First-principles data

r²SCAN predicts that ordered HgTa0.5Nb0.5O3 (Ima2, no. 46) has a bulk modulus B of 119 GPa.
r²SCAN gives Hf7S12 (P-1) a bulk modulus B of 62 GPa.
PET-MAD-S 1.6 (machine-learned potential) predicts that ZrAgAl (P-62m, no. 189) has a bulk modulus B of 114 GPa.
r²SCAN gives NaNS2O4F2 (P21/c) a bulk modulus B of 13 GPa.